r2SCAN predicts that Ca3NiGa3Ge2 (space group P-62m) has an electron occupation of the 3d subshell per nickel atom of 8.9, an E$_F$-referenced center of mass of the occupied Ni 3d partial DOS of -1.52 eV, an electron occupation of the 4s subshell per gallium atom of 1.2, an E$_F$-referenced center of mass of the occupied Ga 4s partial DOS of -6.21 eV, an electron occupation of the 4p subshell per gallium atom of 2.5 and an E$_F$-referenced center of mass of the occupied Ga 4p partial DOS of -2.89 eV.